Calculated properties

r²SCAN+rVV10 gives Ir2Os (P4/mmm) a conventional cell volume (12 atoms) of 168.1 Å³ and a volume per atom of 14.01 Å³.

DFT (PBE) predicts that Sn2CSi (Pmm2) has a conventional cell volume (Z = 1) of 85.80 Å³ and a volume per atom of 21.45 Å³.

DFT (PBEsol) predicts that AlLu3S6 (R3) has a conventional cell volume (hexagonal axes, Z = 3) of 642.9 Å³ and a volume per atom of 21.43 Å³.

r2SCAN meta-GGA predicts that AlAgCu4Co2 (Pmm2) has a conventional cell volume of 100.1 Å³ and a number of atoms in the cell of 8.

PET-OMAD-S (machine-learned potential) predicts that InMgSr3 (Cmcm) has a conventional cell volume of 738.7 Å³, a number of formula units Z of 4 and a volume per atom of 36.93 Å³.

PET-OMat-S (machine-learned potential) predicts that Mn3Ge (P63/mmc) has a conventional cell volume (8 atoms) of 92.72 Å³ and a volume per atom of 11.59 Å³.

DFT (PBEsol) predicts that Sc2AsS (R-3m) has a conventional cell volume (hexagonal axes, Z = 3) of 221.2 Å³.

SevenNet-l3i5 (machine-learned potential) predicts that TaNb2N3 (I4/mmm) (remark: doubtful: it relaxed to a cell whose proportions differ from the given one's by over 8%) has a conventional cell volume of 135.5 Å³, a number of formula units Z of 2 and a volume per atom of 11.29 Å³.

r2SCAN meta-GGA gives perovskite-type Rh3ScB a conventional cell volume (5 atoms) of 68.55 Å³.

DFT (PBE) predicts that FeGaO3 (Pm-3m) has a conventional cell volume (Z = 1) of 52.00 Å³.

DFT (PBEsol) gives BaBi2Cl8 (C2/m) a conventional cell volume of 555.5 Å³ and a number of atoms in the cell of 22.

r²SCAN+D3(BJ) gives 1T-TaTe2 (P-3m1) a conventional cell volume (Z = 1) of 81.57 Å³.